Simulation summary

NiAs-type titanium(II) selenide (P63/mmc)
functional: r²SCAN
V_zz at the Ti nucleus: -1.22 ×10²¹ V/m²
quadrupole asymmetry parameter for titanium: 0.46
Ti NQCC (absolute value): 7.27 MHz
highest nuclear quadrupole resonance frequency of titanium: 1.52 MHz
V_zz at the Se nucleus: 4.41 ×10²¹ V/m²
quadrupole asymmetry parameter for selenium: 0.30